r2SCAN predicts that Pd3ZnB in Cmmm has a real dielectric function ε_1(633 nm) of -0.06 and a dielectric loss factor ε″ at 633 nm wavelength of 20.
r2SCAN gives SrPd2SnSi in P4/nmm a real dielectric function ε_1(633 nm) of -12 and a dielectric loss factor ε″ at 633 nm wavelength of 11.
r²SCAN+rVV10 gives BiNi2Te3 in P-3m1 a real dielectric function ε_1(633 nm) of -8.6 and a dielectric loss factor ε″ at 633 nm wavelength of 22.
r2SCAN gives CaYNi2Ge4 in Amm2 a real dielectric function ε_1(633 nm) of 3.0 and a dielectric loss factor ε″ at 633 nm wavelength of 13.
r2SCAN predicts that SrPdSn6 in Amm2 has a real dielectric function ε_1(633 nm) of -16 and a dielectric loss factor ε″ at 633 nm wavelength of 27.
r2SCAN predicts that HfGaGe in Cmcm has a real dielectric function ε_1(633 nm) of 9.4 and a dielectric loss factor ε″ at 633 nm wavelength of 20.
r2SCAN gives UAu2In in Fm-3m a real dielectric function ε_1(633 nm) of -12 and a dielectric loss factor ε″ at 633 nm wavelength of 16.
r2SCAN predicts that Ag2In2Ga in C2/m has a real dielectric function ε_1(633 nm) of -26 and a dielectric loss factor ε″ at 633 nm wavelength of 21.